Simulation summary

GGA-PBE run on Ga2AlSb3 (No. 156) finished: unit cell volume (6 atoms) = 180.5 Å³
GGA-PBE run on Gd3ZnC (No. 221) finished: volume of the unit cell = 120.5 Å³, number of atoms in the cell = 5
r²SCAN run on Sr2Ag3Zn4In (No. 115) finished: volume of the conventional unit cell = 221.8 Å³, number of atoms in the cell = 10
r²SCAN run on Sc3Pt4Al7 (No. 12) finished: conventional cell volume = 475.4 Å³, number of formula units Z = 2
PBE+D3(BJ) run on rock salt ZnO (No. 225) finished: unit cell volume (Z = 4) = 79.18 Å³
r²SCAN run on AuNiSn (No. 139) finished: unit-cell volume (12 atoms) = 207.6 Å³
HSE06 run on In3GaO6 (No. 148) finished: volume of the unit cell (hexagonal axes) = 729.0 Å³, number of formula units Z = 6, volume per atom = 12.15 Å³
PET-MAD-S 1.6 (machine-learned potential) run on CaAgScN2 (No. 160) finished: cell volume (hexagonal axes) = 223.6 Å³, number of atoms in the cell = 15, volume per atom = 14.91 Å³
GGA-PBEsol run on Sc2HgAl (No. 123) finished: unit cell volume (Z = 1) = 79.65 Å³
MACE-MPA-0+D3(BJ) (machine-learned potential) run on NaAgIn2S4 (No. 82) finished: cell volume (16 atoms) = 405.3 Å³
r2SCAN+U run on Ni2SiO5 (No. 2) finished: unit cell volume (Z = 4) = 310.4 Å³, volume per atom = 9.700 Å³
PET-OMat-S (machine-learned potential) run on CdBeSeTe (P3m1) finished: unit cell volume (4 atoms) = 104.9 Å³, volume per atom = 26.21 Å³
r²SCAN run on CaCo4As2 (No. 136) finished: unit cell volume = 200.5 Å³, number of atoms in the cell = 14
GGA-PBE run on Rb2NaCoF6 (No. 225) finished: unit cell volume = 630.4 Å³, number of atoms in the cell = 40
r2SCAN-L run on RhAsTe (No. 31) finished: unit cell volume (6 atoms) = 125.6 Å³
GGA-PBEsol run on MgGa2 (No. 139) finished: unit cell volume (6 atoms) = 110.6 Å³